Simulation summary

| compound | space group | system | method | remark | surface energy [J/m2] |
|---|---|---|---|---|---|
| tetragonal Ni$_{2}$MnGa(101) surface | I4/mmm, No. 139 | top layer a half-occupied layer of Mn, then Ni | DFT-r2SCAN | - | 2.15 |
| orthorhombic TlSn$_{2}$Te$_{3}$(105) surface | Immm, No. 71 | - | r2SCAN+rVV10 | - | 0.36 |
| CrTiZrN3 | I4mm | (110) surface, 8.7 Å film | DFT (LDA) | doubtful: it includes the strain energy of another functional's geometry | 1.61 |
| kermesite (Sb$_{2}$OS$_{2}$) | P$\bar{1}$, No. 2 | (10$\bar{1}$) slab, top layer S, then S and 2 Sb | r2SCAN+rVV10 | - | 0.21 |
| LaScO3 | R3c | (10-17) surface | DFT-r2SCAN | - | 1.45 |
| C8H16Mn3N6O16 | P-1 | (110) surface, ending in half a plane of H over half a plane of H and OH | r2SCAN+U+rVV10 | - | 0.24 |
| CdGa2SiN4 | R-3 | (12-32) surface | DFT-r2SCAN | may be polar | 1.10 |
| monoclinic ScBi$_{2}$S$_{4}$Cl(010) surface | C2/m, No. 12 | 7.8 Å thick film | PET-OMat-S (machine-learned potential) | - | 0.36 |
| monoclinic Ca$_{3}$CdO$_{4}$(101) surface | C2/m, No. 12 | - | DFT-r2SCAN | - | 0.78 |
| cubic BaPdSi(100) surface | P2$_{1}$3, No. 198 | top layer Si, then Ba | DFT-r2SCAN | - | 1.01 |
| tetragonal ZrTaIr$_{2}$GeSb(100) surface | P$\bar{4}$m2, No. 115 | - | DFT-r2SCAN | - | 2.09 |
| two-layer pseudowollastonite (CaSiO$_{3}$) | C2/c, No. 15 | (10$\bar{1}$) slab | DFT-r2SCAN | - | 0.78 |
| MgRh3 | Imm2 | (101) surface | DFT-r2SCAN | - | 1.92 |
| (101) Al2Pd2Ce surface | P4/nmm | - | DFT-r2SCAN | - | 1.39 |
| monoclinic MgHfO$_{2}$(OH)$_{2}$(100) surface | P2$_{1}$/c, No. 14 | - | r2SCAN+rVV10 | - | 1.38 |
| FeCo7 | Fm-3m | (111) surface | DFT-r2SCAN | - | 2.49 |
| (131) AlTl3Cl6 surface | Cmc21 | - | r2SCAN+rVV10 | - | 0.18 |
| C6O2N4F6 | P21/c | (20-1) surface | r2SCAN+rVV10 | - | 0.12 |
| CdGaSbSe | R3m | (11-20) surface, 15.1 Å film | DFT-HSE06 | - | 0.39 |
| monoclinic Cu$_{2}$CdGeTeS$_{3}$(001) surface | Cm, No. 8 | - | r2SCAN+rVV10 | - | 0.47 |
| Ag4HgGe2S7 | Cc | (11-1) surface | DFT-r2SCAN | - | 0.27 |
| orthorhombic CaMg$_{4}$Ir(101) surface | Pmma, No. 51 | - | DFT-PBEsol | - | 0.75 |
| (0001) Sc3NaS4 surface | R-3m | - | DFT-r2SCAN | - | 0.68 |
| triclinic Na$_{4}$Ag$_{4}$GaAl$_{7}$O$_{16}$(011) surface | P1, No. 1 | - | DFT-r2SCAN | may be polar | 1.33 |